Calculated properties

- YbCoGa5 (P4/mmm): r2SCAN meta-GGA Ga 4s PDOS per atom integrated over occupied states 1.0, band center ε_4s − EF of occupied Ga states -6.41 eV, Ga 4p PDOS per atom integrated over occupied states 1.9, band center ε_4p − EF of occupied Ga states -3.53 eV
- Hf2AuIn (P4/mmm): r2SCAN meta-GGA bulk resistivity times mean free path along the axis where the product is largest 18.2 ×10⁻¹⁶ Ω m²
- PdCu4Sb (F-43m), at 12 GPa: r2SCAN meta-GGA average volume per atom 13 Å3/atom
- PtZnIn (F-43m): r2SCAN meta-GGA In 5p PDOS per atom integrated over occupied states 2.3, band center ε_5p − EF of occupied In states -3.45 eV